DFT results

r2SCAN+rVV10 run on Ru3BiSb5 (space group Pc) finished: unit-cell volume (18 atoms) = 390.1 Å³
DFT (PBEsol) run on In7AlP8 (space group R3m) finished: volume of the conventional unit cell (hexagonal axes) = 1187 Å³, number of atoms in the cell = 48
r2SCAN meta-GGA run on MgSiO3 (space group Pbcn) finished: conventional cell volume (Z = 8) = 429.6 Å³, volume per atom = 10.74 Å³
r2SCAN meta-GGA run on Fe3Ru4Al8 (space group R-3m) finished: unit cell volume (hexagonal axes) = 1221 Å³, number of atoms in the cell = 90
revPBE+D3(BJ) run on Ga4SeS3 (space group P3m1) finished: unit cell volume = 175.3 Å³, number of atoms in the cell = 8
revTPSS run on TiNbMoN3 (space group P3m1) finished: unit-cell volume (Z = 1) = 60.52 Å³
DFT (PBEsol) run on half-Heusler HfNiPb finished: volume of the conventional unit cell (12 atoms) = 229.1 Å³
DFT (PBEsol) run on PbAl2ZrO6 (space group R32) finished: cell volume (hexagonal axes, Z = 3) = 313.0 Å³
DFT (PBE) run on ordered Sc0.6Al0.3Ga0.1N (space group Amm2) finished: unit cell volume = 422.7 Å³, number of atoms in the cell = 40
PET-MAD-S 1.6 (machine-learned potential) run on B4AsP3 (space group P63mc) finished: unit cell volume (Z = 2) = 194.7 Å³
r2SCAN+D3(BJ) run on CdI2-type magnesium iodide (space group P-3m1) finished: unit-cell volume = 102.9 Å³, number of atoms in the cell = 3
SevenNet-0 (machine-learned potential) run on InAlPBi (space group R3m) finished: unit cell volume (hexagonal axes) = 361.6 Å³, number of formula units Z = 3
DFT (PBE) run on WVC2 (space group Pmm2) finished: volume of the unit cell (Z = 1) = 39.85 Å³
r2SCAN+U+rVV10 run on Cs2MnF5 (space group C2) finished: unit-cell volume = 587.2 Å³, number of formula units Z = 4
r2SCAN meta-GGA run on bismuth orthoborate (space group P213) finished: volume of the conventional unit cell = 269.8 Å³, number of atoms in the cell = 20, volume per atom = 13.49 Å³
modified Tersoff (force field) run on hexagonal diamond silicon (space group P63/mmc) finished: unit-cell volume (4 atoms) = 80.01 Å³
r2SCAN+rVV10 run on CeAcS3 (space group Pnma) finished: unit-cell volume = 516.8 Å³, number of formula units Z = 4, volume per atom = 25.84 Å³
SevenNet-l3i5 (machine-learned potential) run on Rh4Ni (space group I4/m) finished: volume of the unit cell = 137.3 Å³, number of formula units Z = 2
PET-OMAD-S (machine-learned potential) run on PdAgCuSb (space group P3m1) finished: unit-cell volume = 69.40 Å³, number of formula units Z = 1
r2SCAN+rVV10 run on MgBeS2 (space group P3m1) finished: volume of the conventional unit cell (80 atoms) = 1275 Å³
r2SCAN meta-GGA run on cristobalite-type PNO (space group I212121) finished: volume of the unit cell = 149.1 Å³, number of atoms in the cell = 12
optB86b-vdW run on WMoSiGe3 (space group Amm2) finished: unit cell volume = 179.2 Å³, number of formula units Z = 2, volume per atom = 14.93 Å³
r2SCAN meta-GGA run on Au4Zn3 (space group Im-3m) finished: volume of the unit cell = 237.3 Å³, number of atoms in the cell = 14
rVV10 run on ScGe2SbSe5 (space group P3m1) finished: cell volume = 233.6 Å³, number of formula units Z = 1